DFT results

formula & symmetry & system & method & remark & magnetic moment per atom [μB/atom] \\
\hline
LuFeBr & P-3m1 & - & r²SCAN+rVV10 & - & 0.38 \\
Hf2ZrC2 & R-3m & - & r2SCAN meta-GGA & - & 0.00 \\
KCoAlCl$_6$ & C2 & - & r²SCAN+U+rVV10 & - & 0.00 \\
Y$_2$NF$_3$ & P4$_2$/mcm & - & r2SCAN meta-GGA & - & 0.00 \\
GdInSe$_2$ & R$\bar{3}$m & - & r²SCAN+rVV10 & - & 0.00 \\
Cu$_7$Se$_4$ & Pnma & - & r2SCAN meta-GGA & - & 0.00 \\
Mg$_2$MoO$_4$ & P4$_1$22 & - & r²SCAN+U & - & 0.00 \\
AlTiN & P3m1 & - & r2SCAN meta-GGA & - & 0.00 \\
MnFe$_8$Pd$_2$Ni & Pmm2 & - & BEEF-vdW & doubtful & 1.39 \\
Ta$_2$Se & P4/nmm & - & r²SCAN+D4 & - & 0.00 \\
Zr$_3$RuOs$_2$B$_3$ & Pmma & - & r2SCAN meta-GGA & - & 0.00 \\
Sc$_6$C$_3$P & P2$_1$/m & - & r2SCAN meta-GGA & - & 0.00 \\
Pt$_5$NiCu$_4$ & P4/mmm & - & r2SCAN meta-GGA & - & 0.20 \\
La$_6$Ag$_3$ZnIn$_3$Se$_{16}$ & R3c & - & r²SCANh & - & 0.00 \\
LiTl$_2$As & R3m & - & r2SCAN meta-GGA & - & 0.00 \\
C$_8$H$_{12}$Cl$_4$FeN$_6$ & P$\bar{1}$ & - & r²SCAN+rVV10 & - & 0.00 \\
CaBe(CO$_3$)$_2$ & C222$_1$ & - & r2SCAN meta-GGA & - & 0.00 \\
Zr4Al2S & R-3m & - & r2SCAN meta-GGA & - & 0.00 \\
Ca3Th2UN6 & C2/m & - & r2SCAN meta-GGA & - & 0.00 \\
Ni7PdPt3 & P1 & - & r2SCAN meta-GGA & - & 0.65 \\
Cs$_2$NaGdH$_6$ & Fm$\bar{3}$m & - & r2SCAN meta-GGA & the magnetic order is undecided & 0.00 \\
Cs4AgAu3 & Im-3m & - & r2SCAN meta-GGA & - & 0.00 \\
Pb2Fe2OS2F2 & I4/mmm & -2% biaxial strain in the (001) plane & BEEF-vdW & - & 0.87 \\
LiRuCl$_2$F$_4$ & P$\bar{4}$2$_1$m & - & r²SCAN+rVV10 & - & 0.00 \\